Computed values

Crystal	Symmetry	Case	Method	Remark	Result	measured
Cs7Au5O2	No. 71	electrons in the conduction band	HSE06 with spin–orbit coupling	-	S (600 K, doping 1e+18 cm⁻³) -554 uV/K; S (600 K, doping 1e+19 cm⁻³) -359 uV/K; S (600 K, doping 1e+20 cm⁻³) -182 uV/K; S (600 K, doping 1e+21 cm⁻³) -53 uV/K	-
Ti3V2Sb(PO4)6	No. 146	-	r2SCAN+U	-	mean atoms-in-molecules (AIM) basin volume for Ti 7.4 Å3; mean atoms-in-molecules (AIM) basin volume for V 11.7 Å3; mean atoms-in-molecules (AIM) basin volume for Sb 16.0 Å3; mean atoms-in-molecules (AIM) basin volume for P 2.8 Å3; mean atoms-in-molecules (AIM) basin volume for O 15.1 Å3	-
InAl2NSb2	No. 8	-	PBEsol	-	volume 22.3 Å³ per atom	-
Ba3ZrV2O9	No. 5	-	r2SCAN+U	-	Weiss constant θ 22 K	-
PtO2	P63mc	interstitial Pt	r2SCAN+rVV10 with HSE06 band edges	further charges may be stable	unpaired electron number in the q = +3 state 1; unpaired electron number in the q = +2 state 2; unpaired electron number in the q = +1 state 1; unpaired electron number in the q = 0 state 0.00	-
CsAg5Te3	No. 136	-	r2SCAN+rVV10	-	ΔE_hull 0.0 meV per atom; cohesion energy 3.03 eV atom⁻¹; ρ_calc 7.21 g/cc; formation energy with SOC -0.345 eV atom⁻¹	-
ordered Ba0.5Ca0.5La	No. 99	-	r2SCAN	-	plasma energy 2.29 eV; vF,rms 2.83 ×10⁵ m/s; resistivity–mean free path product (ρλ) 29.8 ×10⁻¹⁶ Ω m²; minimum plasma frequency 1.11 eV; largest principal plasma frequency 2.70 eV; ρλ product along the best axis 22.1 ×10⁻¹⁶ Ω m²	-
GdCo3Ga2	No. 191	-	r2SCAN	-	volume 14.9 Å³ per atom	-
Cr2N	No. 141	-	r2SCAN	-	ΔHf -0.18 eV atom⁻¹	Cr2N (P-31m): formation enthalpy = -105.34 kJ/mol (298 K)
YMgZn2	No. 194	-	r2SCAN	-	11 component of the elastic stiffness tensor in Voigt notation 126 GPa; 12 component of the elastic stiffness tensor in Voigt notation 34.3 GPa; 13 component of the elastic stiffness tensor in Voigt notation 29.6 GPa; 33 component of the elastic stiffness tensor in Voigt notation 147 GPa; 44 component of the elastic stiffness tensor in Voigt notation 41.1 GPa	-
Cs2Hf2O5	C2/m	-	r2SCAN	-	m* of holes at 13° from the normal to (100) 2.5 m₀; hole band mass in a direction inclined at 13° to [001] 3.5 m₀; hole effective mass along b 16 m₀	-
BaHfV2O8	No. 164	-	PBEsol	-	volume 16.3 Å³ per atom	-